DFT results

Within PET-OMAD-S (machine-learned potential), Al₃LaN₆Sc₂ (No. 156) is found to have a lowest ω_opt(Γ) (< 0 if imaginary) of 27.11 1/cm.
Al2InSi3C3N3 (P31m) was studied in r²SCAN+D3(BJ) (remark: doubtful: it includes the strain energy of another functional's geometry), where its mixing enthalpy with respect to P3m1 AlSiCN and P3m1 InSiCN equals -14.89 meV atom⁻¹.
VNiAl (P4mm) (double counting: fixed, bands: pbesol, kelvin: 600) was studied in PBEsol+DMFT at 600 K with a fixed double counting, paramagnetic, where its calculated paramagnetic-phase band gap from dynamical mean-field theory equals 0.0 eV, its DMFT quasiparticle mass enhancement m*/mb equals 1.63, its electronic specific heat coefficient γ per formula unit from dynamical mean-field theory equals 14.6 mJ/(mol K²), its maximum persistent local magnetic moment along one axis in the paramagnetic state (DMFT) equals 0.88 μ_B and its maximum root-mean-square z component of the instantaneous local moment in DMFT equals 2.06 μ_B.
Au₂MnPt (No. 139) was studied in DFT-r2SCAN, where its largest sphere-integrated spin magnetic moment equals 4.20 μ_B.
geigerite Mn₅(HAsO₄)₂(AsO₄)₂·10H₂O was studied in r²SCAN+U, where its volume magnetization μ0M equals 0.10 T.
Ca3O2(AsO4) (Cmc21) was studied in DFT-HSE06, where its largest magnitude of the magnetisation integrated over one O-centred atomic sphere equals 0.46 μ_B.
KCu2VS4 (Ama2) was studied in r²SCAN, averaged at 300 K, over all directions, where its ⟨mh*⟩ equals 1.66 m₀.
the cubic CoSi₂ (111)/cubic MgSe (100) interface was studied in r²SCAN+rVV10, where its shortest nearest-neighbor distance across the interface equals 2.50 Å and its interface dipole potential step ΔV equals 1.28 eV.
ZnSc2F8 (C2/m) was studied in DFT-r2SCAN, where its calculated electronic band gap equals 6.22 eV.
Within DFT-r2SCAN, the La₃O₇Ti₂(102) surface (No. 139) (TiO₂-terminated, with La beneath) is found to have a work function φ of 2.55 eV.
pilsenite (Bi₄Te₃) was studied in vdW-DF3-opt2, where its formation energy from the elements equals -0.17 eV per atom.
AlHfV (No. 74) was studied in r²SCAN + spin-orbit coupling, where its μ_orb of V (spins ∥ b) equals -0.063 μ_B.
Within r²SCAN+rVV10 with HSE06 band edges, a Pt monovacancy (V_Pt) in CsH₂PtRb (No. 160) is found to have a number of unpaired electrons in the +2 charge state of 0.00, a number of unpaired electrons in the +1 charge state of 1 and a number of unpaired electrons in the 0 charge state of 0.00.
Within DFT-r2SCAN, glassy In₀.₅₉Al₀.₂₂Sn₀.₁₉Ox (remark: a learned potential made the glass) is found to have a static relative permittivity of 15.1.
Ba₂CsO₅U (No. 71) was studied in DFT-HSE06, where its largest magnitude of the magnetisation integrated over one U-centred atomic sphere equals 0.88 μ_B.
S on N's site next to interstitial F in wurtzite GaN (P63mc) was studied in DFT-HSE06 (remark: the host may rearrange around S_N–F_i(+2); shallow levels aren't counted), where its highest charge state in which the defect is stable equals 2 e.
HgKPS₄ (No. 11) was studied in r²SCAN+rVV10, where its average Bader volume of K equals 21.8 Å³, its average Bader volume of Hg equals 21.4 Å³, its average Bader volume of P equals 9.8 Å³ and its average Bader volume of S equals 29.6 Å³.
Within DFT-HSE06, GeIn₂P₄Sn (No. 42) (+3% (001) biaxial strain, out-of-plane dimension fixed) is found to have a near-Fermi-level density of states (DOS, window half-width ≈ 0.2 eV) of 0.069 states/eV per atom.
Ag₄P₁₀Sn (No. 160) was studied in DFT-HSE06, where its calculated electronic band gap equals 0.00 eV.
weberite-type La₃O₇Ta was studied in r²SCANh (remark: without LO-TO splitting), where its highest optical phonon frequency at Γ equals 855 1/cm.
GaNbNi (No. 216) (at 300 kelvin) was studied in DFT-r2SCAN, where its phonon frequency at 50% of cumulative κ_lat (grain size 100 nm) equals 141 1/cm and its phonon frequency at 90% of cumulative κ_lat (grain size 100 nm) equals 215 1/cm.
C₁₀H₁₃NO₃ (No. 2) was studied in r²SCAN+rVV10, where its 2p-projected electron count per N site in the occupied bands equals 3.4 and its occupied N 2p band centre relative to the VBM equals -5.80 eV.
the cubic TiN (100)/cubic TbNiSb (100) interface was studied in r²SCAN+rVV10 (remark: this method failed a lab check: work of separation), where its separation work equals 1.51 J/m^2.
Within EV93, the Cl₃I₂In₅(010) surface (No. 12) (thickness t = 7.2 Å) (remark: doubtful: the cell's symmetry or starting geometry may have kept it from a lower structure) is found to have a surface ionisation energy of 4.77 eV.
Within DFT-r2SCAN, AuBaGaSe₃ (No. 56) is found to have a magnetization M of 0.00 μ_B/atom.
BaGe₃Sr (No. 63) was studied in DFT-r2SCAN, where its real part ε1 of the complex permittivity for 633 nm light equals -0.37 and its Im(ε) at 633 nm equals 11.
The (100) surface of Rh2GeSb (Pmc21) was studied in DFT-r2SCAN, where its surface energy γ equals 1.49 J/m^2.
Ag₄Ca₇Sr₃ (No. 12) was studied in DFT-r2SCAN, where its plasma energy ħω_p equals 2.82 eV, its square root of the mean-square Fermi velocity equals 3.56 ×10⁵ m/s, its interconnect figure of merit ρλ equals 24.3 ×10⁻¹⁶ Ω m², its minimum plasma frequency equals 2.47 eV, its Drude plasma energy (maximum over directions) equals 3.18 eV and its resistivity × MFP along the best axis equals 20.5 ×10⁻¹⁶ Ω m².
Within r²SCAN with HSE06 band edges, F on O's site in CaBi2O4 (C2/m) (site 4i at 0.37 0 0.04, in the growth that favours it most) (remark: further charges may be stable) is found to have a ΔHf (EF = E_VBM + Eg/2) of -0.17 eV.
Within PET-OMAD-S (machine-learned potential), Mg₃Se₂Te₂Zn (No. 25) is found to have a shear modulus (VRH average) of 14.24 GPa, a polycrystalline Young's modulus (Hill) of 38.40 GPa, a Poisson's ratio (Voigt–Reuss–Hill average) of 0.348, a polycrystalline P-wave velocity of 3.900 km s⁻¹, an aggregate shear-wave velocity VS of 1.880 km s⁻¹ and an elastic Debye temperature θD of 206.2 K.
MgZn2O3 (P-3m1) (+0.8% biaxial strain in the (0001) plane) was studied in DFT-PBEsol, where its E_strain equals 1.197 meV atom⁻¹ and its average in-plane normal stress (+ tensile, − compressive) equals 2.671 GPa.
PbTe₂Zn (No. 8) was studied in DFT-HSE06, where its calculated electronic band gap equals 0.87 eV.